Calculated properties

formula  space group  functional  remark  result
monoclinic tungsten trioxide  #14  HSE06  -  cell volume V 445.1 Å³; number of formula units Z 8; volume per atom 13.91 Å³
tetragonal BaLi2O2  #141  r2SCAN  -  unit cell volume (Z = 4) 316.8 Å³; volume per atom 15.84 Å³
Mg2CdZnS4  R-3m  SevenNet-0 (machine-learned potential)  -  unit cell volume (hexagonal axes) 438.3 Å³; number of formula units Z 3; volume per atom 18.26 Å³
trigonal Pb2SbI  #156  PBEsol  -  cell volume 165.6 Å³; number of atoms in the cell 4
WB2S4  P-6  r2SCAN+rVV10  -  unit cell volume 792.8 Å³; number of formula units Z 7; volume per atom 16.18 Å³
Mg6WMoO12  R-3  r2SCAN  -  unit cell volume (hexagonal axes) 651.6 Å³; number of formula units Z 3
InGaAlSb3  Imm2  PBEsol  -  volume of the conventional unit cell (Z = 2) 369.2 Å³; volume per atom 30.76 Å³
tetragonal BaZn2As2  #123  rev-vdW-DF2  -  unit-cell volume 115.6 Å³; number of formula units Z 1
B2 TiNi  Pm-3m  SevenNet-0 (machine-learned potential)  -  volume of the conventional unit cell (Z = 1) 27.09 Å³; volume per atom 13.55 Å³
Y4SiAsS2  P2/m  r2SCAN  -  unit cell volume 185.8 Å³; number of atoms in the cell 8; volume per atom 23.22 Å³
tetragonal BaIrGa6  #123  r2SCAN  -  cell volume V (Z = 1) 159.8 Å³
monoclinic BaPt2GeBi  #11  PBEsol  -  unit-cell volume (10 atoms) 228.8 Å³; volume per atom 22.88 Å³
rhombohedral BaScSe2  #166  r2SCAN+rVV10  -  cell volume V (hexagonal axes, Z = 3) 317.0 Å³
orthorhombic Ag2ZnIn  #69  PBEsol  -  unit cell volume (16 atoms) 276.7 Å³; volume per atom 17.29 Å³
hexagonal antimony  #194  PBE+D3(BJ)  -  conventional cell volume (2 atoms) 56.86 Å³; volume per atom 28.43 Å³
cubic aluminum nitride  #216  PW91  -  cell volume 85.41 Å³; number of atoms in the cell 8
cubic indium oxide  -  PBE  -  unit cell volume (80 atoms) 1083 Å³
rhombohedral GeSb2P2I2  #160  PBE  -  unit-cell volume (hexagonal axes, Z = 3) 579.3 Å³
Na3NbO8  I-42m  SevenNet-0 (machine-learned potential)  -  cell volume V 322.9 Å³; number of formula units Z 2
trigonal Pt3Zn2Sn  #164  rMS-RPBEl  -  unit cell volume 92.61 Å³; number of formula units Z 1; volume per atom 15.44 Å³
monoclinic MgCd5S6  #8  WC  -  cell volume V 590.5 Å³; number of formula units Z 2
cubic BAs  F-43m  LDA  -  cell volume V (Z = 4) 106.4 Å³; volume per atom 13.30 Å³
NbMoCo2Si2  Pmn21  r2SCAN  -  unit cell volume (Z = 2) 153.1 Å³; volume per atom 12.76 Å³
tetragonal SrPd2Al2  #139  r2SCAN  -  cell volume (10 atoms) 205.7 Å³
Ti3MoSi2  Fmm2  r2SCAN  -  volume of the unit cell (24 atoms) 361.0 Å³
BaSrCaMgSi2O8  P3m1  PBE  -  unit cell volume 184.7 Å³; number of atoms in the cell 14
tetragonal RbNaF2  #123  r2SCAN  -  volume of the unit cell 72.52 Å³; number of formula units Z 1; volume per atom 18.13 Å³
tetragonal Fe2CuCo2NiCd2  #115  SevenNet-l3i5 (machine-learned potential)  doubtful: it relaxed to a cell whose proportions differ from the given one's by over 8%  conventional cell volume (8 atoms) 109.1 Å³
triclinic C15H18N2  #2  r2SCAN+rVV10  -  conventional cell volume (70 atoms) 602.0 Å³
CsDyZnTe3  Cmcm  vdW-DF-cx  -  cell volume V 836.2 Å³; number of formula units Z 4
orthorhombic Ti3Nb3C2  #25  r2SCAN  -  unit-cell volume (Z = 1) 118.4 Å³
orthorhombic Y3Pd5  #63  r2SCAN  -  volume of the conventional unit cell (Z = 4) 628.5 Å³